DFT results

[SevenNet-0 (machine-learned potential)] Ta2V3Rh (space group No. 166): lowest zone-center optical phonon frequency (negative if imaginary) = 61.51 cm⁻¹
[DFT (r2SCAN)] MoPt2 (space group No. 71), uniaxial strain ∥ [100]: -1.5%: lowest zone-center optical phonon frequency (negative if imaginary) = 108.2 cm⁻¹
[DFT (r2SCAN)] Ta3WCo2 (space group Fmm2), +1.5% biaxial strain in the (001) plane: lowest zone-center optical phonon frequency (negative if imaginary) = 84.29 cm⁻¹
[DFT (r2SCAN)] TiIr (space group No. 65): lowest zone-center optical phonon frequency (negative if imaginary) = 100.9 cm⁻¹